r²SCAN predicts that In2Ti9Zn (#123) has an ε″ (interband, 0.5 eV) of 30, an ε″ (interband, 0.75 eV) of 31, an ε″ (interband, 1 eV) of 30, an ε″ (interband, 1.25 eV) of 30, an ε″ (interband, 1.5 eV) of 33 and an ε″ (interband, 2 eV) of 23.
r²SCAN predicts that the (20-1) α-Bi2O11Ti4 surface (O (out of BiTiO2) termination above BiTiO (out of BiTiO2) and O, from the bulk band edges) has a valence band maximum below the vacuum level of 6.28 eV.
PBE0 gives AlO (Imm2) (-3% biaxial strain in the (010) plane, other dimensions held) a theoretical electronic band gap of 3.67 eV.
r²SCAN gives BiOPSc3 (#11) a real dielectric function ε1(633 nm) of 11 and an Im(ε) at 633 nm of 9.6.
r2SCAN+rVV10 predicts that AlAs(110) grown on BaSrTi2O6(100) [perovskite (110)] has an interface separation energy of 1.61 J m⁻², a minimum interfacial distance of 1.81 Å and an interface dipole potential step ΔV of 1.87 eV.
r2SCAN+U+rVV10 gives I6NaTi2 (#5) a ΔEf of -1.05 eV atom⁻¹.
r²SCAN predicts that the (01-12) surface of R8 Ge (R-3) has a γ_surf of 0.80 J m⁻². Experiment gives Ge (Fd-3m) a surface energy of 1.06 J/m² ({111} implied).
r²SCAN predicts that FeLa6S14Sn2 (#143) has a per-atom electron population of the occupied La(5d) states of 1.7, a per-atom electron population of the occupied La(4f) states of 0.2, a lanthanum 4f band centre (filled states only, valence band top at zero) of -2.28 eV, a per-atom electron population of the occupied Fe(3d) states of 6.3, an iron 3d band centre (filled states only, valence band top at zero) of -3.19 eV and a per-atom electron population of the occupied Sn(5s) states of 1.1.
r2SCAN+rVV10 with HSE06 band edges gives antisite sulfur on the antimony sublattice in Ca2S5Sb2 (#14) (atomic position 4e: 0.38, 0.66, 0.95) a zero-phonon line for electron capture in charge state 0 of 1.21 eV, a relaxation energy E_rel (electron capture, initial charge 0) of 0.58 eV, a mean phonon energy ħω for electron capture at q = 0 of 25 meV, a Huang–Rhys factor S (lower bound, electron capture, q = 0) of 23.2, a classical activation energy for non-radiative electron capture by a centre of charge 0 of 0.17 eV and an emission maximum assuming radiative electron capture by a center of charge 0 of 0.62 eV.
G0W0+BSE predicts that hexagonal NiO3Sr (#194) (pressure: 6 GPa) has an optical gap (lowest bright exciton) of 3.534 eV and a threshold energy for strong absorption (10 per micrometer) of 3.327 eV.
r²SCAN predicts that ScZr4Ti (C2/c) has a mean Bader atomic volume of scandium of 14.6 Å³, a mean Bader atomic volume of zirconium of 25.3 Å³ and a mean Bader atomic volume of titanium of 19.5 Å³.
r2SCAN shifted to the HSE06 gap predicts that Rb2AgCdF6 (I4/mmm) has an ordinary-ray index of refraction at a wavelength of 589 nm of 1.90 and a refractive index along the c axis at 589 nm of 1.64.
r2SCAN+U predicts that Fe3B7O13I (F-43c) has a per-atom electron population of the occupied Fe(3d) states of 6.2, an iron 3d band centre (filled states only, valence band top at zero) of -3.38 eV, a per-atom electron population of the occupied B(2p) states of 1.1, a boron 2p band centre (filled states only, valence band top at zero) of -7.08 eV, a per-atom electron population of the occupied O(2p) states of 5.0 and an oxygen 2p band centre (filled states only, valence band top at zero) of -4.89 eV.
r²SCAN gives O11Sr6Ta2 (#1) an energy above the convex hull of 0.0 meV atom⁻¹, a cohesive energy of the solid of 6.27 eV atom⁻¹, a D_calc of 6.02 g/cm^3 and a formation energy with SOC of -3.218 eV atom⁻¹. Measurements on O11Sr6Ta2 (phase not stated) find a density of 6.088 g/cm³ (X-ray density).
r²SCAN gives the (10-10) NiAs-type NbS surface (S termination above 2 Nb) a mean tensile surface stress (τ11 + τ22)/2 of -0.4 N/m.
GGA-PBEsol gives CoIn2Sc3Zr3 (#189) a bulk elastic modulus of 86 GPa.
HISS predicts that YRh2GeP (I4mm) has a theoretical electronic band gap of 0.00 eV.
r²SCAN predicts that Ca3Pd2 (#148) has a highest phonon frequency ω_max of 216 1/cm, a mean vibrational frequency of 123 1/cm, a Debye temperature ΘD based on the mean phonon frequency ⟨ω⟩ of 236 K, a maximum phonon gap of 8 1/cm, a zero-point energy correction of 22.9 meV atom⁻¹ and a specific heat cv at 298 K of 0.362 J/(g K).
r²SCAN gives barite-type BaBeF4 an energy separation between the two highest valence bands of 0.00 eV.
r2SCAN + SOC predicts that C2CsLaO6 (#15) has a VB spin splitting of 0.00 meV, a k-linear spin-splitting coefficient of the valence band of 0.00 eV Å, a conduction band spin-splitting energy of 0.00 meV and a spin-splitting strength α in the conduction band of 0.00 eV Å.
r2SCAN+rVV10 with HSE06 band edges gives ZnGa2S4(100) contacted by Nb(100) (remark: this method failed a lab check: a barrier's change between two metals on one substrate) an n-type barrier height of 1.62 eV and a p-type barrier height of 1.96 eV.
r2SCAN+rVV10 predicts that NiV2S6 (C2/m) has a bulk elastic modulus of 48 GPa.
r2SCAN shifted to the HSE06 gap gives TbS2 (P21/c) a long-wavelength refractive index of 2.87, an electronic contribution to the dielectric constant of 8.26, a RI at 589 nm of 3.19, a long-wavelength birefringence of 0.455, a double refraction for 589 nm light of 0.731 and a photon energy at which the direct absorption coefficient reaches 1 μm⁻¹ of 2.67 eV.
r2SCAN+rVV10 with HSE06 band edges gives silicon incorporated on the aluminum sublattice in AlGa3Sb4 (#215) (growth conditions most conducive to defect formation) (remark: further charges may be stable) a defect formation energy of the +1 charge state for EF at the valence band edge of 0.18 eV and a defect formation energy of the 0 charge state for EF at the valence band edge of 1.23 eV.